Computed values

Within r²SCAN, ZnSiP [C2/m] (at 600 K) is found to have a lattice heat conductivity of 5.9 W m-1 K-1, an isotope-pure lattice thermal conductivity (LTC) of 6.0 W m-1 K-1, a lattice contribution to the thermal conductivity with 100 nm grains of 4.8 W m-1 K-1, a thermal diffusivity α (lattice only) of 2.8 mm²/s, an isochoric volumetric heat capacity of 2.09 MJ/(m³ K) and a heat-capacity-weighted anharmonic linewidth-to-frequency ratio in percent of 2.8. Within r²SCAN, SrSiF [R3̄m, No. 166] (at T = 600 K) is found to have a κL along a of 4.5 W m-1 K-1, a κ_lat (b axis) of 4.5 W m-1 K-1 and a κph ∥ c of 2.6 W m-1 K-1. HfMnBr₆ [P3̄1c, No. 163] (at T = 300 K) was studied in r2SCAN+U+rVV10, where its lattice heat conductivity equals 1.0 W m-1 K-1, its isotope-pure lattice thermal conductivity (LTC) equals 1.0 W m-1 K-1, its lattice contribution to the thermal conductivity with 100 nm grains equals 0.82 W m-1 K-1, its thermal diffusivity α (lattice only) equals 0.75 mm²/s, its isochoric volumetric heat capacity equals 1.35 MJ/(m³ K) and its heat-capacity-weighted anharmonic linewidth-to-frequency ratio in percent equals 3.8. monoclinic ytterbium orthoniobate (at T = 600 K) was studied in r²SCAN, where its lattice heat conductivity equals 2.9 W m-1 K-1, its isotope-pure lattice thermal conductivity (LTC) equals 2.9 W m-1 K-1, its lattice contribution to the thermal conductivity with 100 nm grains equals 2.5 W m-1 K-1, its thermal diffusivity α (lattice only) equals 0.91 mm²/s, its isochoric volumetric heat capacity equals 3.21 MJ/(m³ K) and its heat-capacity-weighted anharmonic linewidth-to-frequency ratio in percent equals 5.0. Within r²SCAN, TaLaNaKO₅ [P4/nmm, No. 129] (at T = 300 K) is found to have a κL along a of 3.0 W m-1 K-1, a κ_lat (b axis) of 3.0 W m-1 K-1 and a κph ∥ c of 1.9 W m-1 K-1. Within r2SCAN+rVV10, Sc₂Te₅O₁₃ [P1̄, No. 2] (at T = 300 K) is found to have a lattice heat conductivity of 2.2 W m-1 K-1, an isotope-pure lattice thermal conductivity (LTC) of 2.2 W m-1 K-1, a lattice contribution to the thermal conductivity with 100 nm grains of 1.7 W m-1 K-1, a thermal diffusivity α (lattice only) of 0.94 mm²/s, an isochoric volumetric heat capacity of 2.31 MJ/(m³ K) and a heat-capacity-weighted anharmonic linewidth-to-frequency ratio in percent of 2.6. Fe₂Cu₃CaSb₂O₁₂ [Pn3̄, No. 201] (at T = 600 K) was studied in r2SCAN+U, where its lattice heat conductivity equals 4.2 W m-1 K-1, its isotope-pure lattice thermal conductivity (LTC) equals 4.2 W m-1 K-1, its lattice contribution to the thermal conductivity with 100 nm grains equals 3.3 W m-1 K-1, its thermal diffusivity α (lattice only) equals 1.1 mm²/s, its isochoric volumetric heat capacity equals 3.64 MJ/(m³ K) and its heat-capacity-weighted anharmonic linewidth-to-frequency ratio in percent equals 3.8. Y₃C₄ [P4/mnc, No. 128] (at T = 300 K) was studied in r²SCAN (remark: metallic, and in good metals electrons carry most of the heat; the lattice part leaves out scattering by electrons, so may be too high), where its lattice heat conductivity equals 3.5 W m-1 K-1, its isotope-pure lattice thermal conductivity (LTC) equals 3.5 W m-1 K-1, its lattice contribution to the thermal conductivity with 100 nm grains equals 2.4 W m-1 K-1, its thermal diffusivity α (lattice only) equals 1.6 mm²/s, its isochoric volumetric heat capacity equals 2.11 MJ/(m³ K) and its heat-capacity-weighted anharmonic linewidth-to-frequency ratio in percent equals 1.7.